First-principles data

MACE-MPA-0 (machine-learned potential) gives CsRbKCu3AsP (R3m) (m/n superlattice, m = 1, n = 1) an elastic constant C44 of 5.21 GPa, an ω_max(Γ) of the simulation cell of 352.1 cm-1, a polycrystalline Poisson's ratio ν (Hill average) of 0.308, a longitudinal acoustic velocity (polycrystalline average) of 2.179 km/s, a shear sound speed (polycrystalline) of 1.148 km/s and an elastic-constant Debye temperature TD of 124.3 K. PET-OMAD-S (machine-learned potential) predicts that SrAuPb2Ge (I4mm) has an elastic constant C44 of 8.81 GPa and a polycrystalline Poisson's ratio ν (Hill average) of 0.433.